Ca1 O11 P2 Ta2 (C2/c) / r2SCAN meta-GGA (remark: without LO-TO splitting) / highest optical phonon frequency at Γ: 1185 cm⁻¹
Nb3 Zn1 (Pm-3m), on the lattice of Zr3Zn / WC (remark: without LO-TO splitting) / highest optical phonon frequency at Γ: 173 cm⁻¹